Compound	Symmetry	Theory	Result
KNO3	Pmmn	DFT-PBE	unit cell volume (Z = 2) 152.6 Å³
BaInSb	Pnma, no. 62	DFT-PBEsol	unit cell volume (Z = 4) 423.6 Å³
ZrGa2-type TiAl2	-	EAM (force field)	unit cell volume 205.5 Å³; number of formula units Z 4
Nb4Ru5Pt	C2/m, no. 12	DFT-r2SCAN	unit cell volume 310.4 Å³; number of formula units Z 2; volume per atom 15.52 Å³
SnGeO2F4	P-1, no. 2	DFT-HSE06	unit cell volume 100.0 Å³; number of formula units Z 1
BaGa2SnO6	R32	PET-OMat-S (machine-learned potential)	unit cell volume (hexagonal axes, Z = 3) 373.6 Å³
Ba3Sn3Bi4	P2_1/m, no. 11	DFT-r2SCAN	unit cell volume (20 atoms) 773.8 Å³; volume per atom 38.69 Å³
RbVN2	Fd-3m, no. 227	SCAN+rVV10	unit cell volume (32 atoms) 558.3 Å³